Calculations on LaCuSe2 (space group P2/m) with r²SCAN+rVV10 yield a nearest-neighbour Cu–Se distance of 2.45 Å and a nearest-neighbour La–Se distance of 2.98 Å.

Calculations on orthorhombic Pt3Ge2 (space group Cmcm, orthorhombic) with r2SCAN yield a formation energy per atom of -0.4 eV per atom.

With r2SCAN, we obtain for tetragonal LaPdGaN (space group P4/nmm, tetragonal) an EFG V_zz (La) of -5.67 ×10²¹ V/m², a La-site field-gradient asymmetry parameter of 0.00, a modulus of the lanthanum nuclear quadrupole coupling e²Qq/h of 28.2 MHz, a highest ν_NQR(La) of 6.05 MHz, an EFG V_zz (Ga) of -8.29 ×10²¹ V/m² and a Ga-site field-gradient asymmetry parameter of 0.00.

Calculations on orthorhombic GdAlO3 (100)/tetragonal HfO2 (100) with r²SCAN+rVV10 yield a work of separation W_sep of 2.29 J/m², a minimum atom–atom distance between film and substrate of 2.13 Å and an interfacial dipole shift of -0.641 eV.

With r2SCAN, we obtain for rutile plumbic oxide (+1% (110) biaxial strain) a lowest zone-center optical phonon frequency (negative if imaginary) of 63.30 1/cm.

Calculations on Rb2BaSnSe4 (space group I-42m) with r²SCAN+rVV10 yield an effective mass of electrons in the (001) plane of 0.40 m_e and a c-axis electron effective mass of 0.44 m_e.

With r²SCAN+rVV10, we obtain for monoclinic BiScO4 (space group P2/c, monoclinic) a magnetization M of 0.0 μB/atom.

With r2SCAN, we obtain for Se 3d core electrons in triclinic Sb8Se3S9 (space group P-1, triclinic) (reference: 2H-NbSe2, in space group 194) an E_B referred to the valence-band maximum (VBM) of 53.17 eV, a core-level binding energy shift of 0.07 eV, an initial-state contribution to the binding energy shift of -0.08 eV and a screening contribution to the core-level shift of 0.15 eV.

Calculations on a substitutional F impurity at the Te site (F_Te) in tetragonal Mg2CdZn2Te5 (space group I-4m2, tetragonal) (Wyckoff 4f, x = 0, y = 0.5, z = 0.65) with r²SCAN+rVV10 with HSE06 band edges yield a (+/-) level relative to the valence band maximum of 1.65 eV and a (+/-) level's depth below the conduction band minimum of 0.68 eV.

Calculations on an Y-on-Ru antisite (Y_Ru) in cubic NaYRuH6 (space group F-43m, cubic) (defect formation energy minimized over growth conditions) with r²SCAN with HSE06 band edges (remark: further charges may be stable) yield an E_form (E_F at midgap) of 4.90 eV.

With r²SCAN and r²SCAN+rVV10, we obtain for orthorhombic ZrSnSe4 (space group Imm2, orthorhombic) a refractive index n_a (E ∥ a) of 3.205, a refractive index for light polarized along the b axis of 3.399 and an index of refraction for c-polarized light of 2.717.

With r2SCAN, we obtain for In in place of Si at the interface of WSi2(110) on Si(001) (1.12×10¹⁴ per cm²) (remark: an idealized interface; this method failed its lab check) an interface segregation energy E_seg with respect to bulk Si of -1.18 eV, an E_seg (relative to bulk WSi2) of -2.21 eV, a partitioning energy (bulk WSi2 minus bulk Si) of 1.04 eV and an electron Schottky barrier height shift, doped minus undoped of -0.06 eV.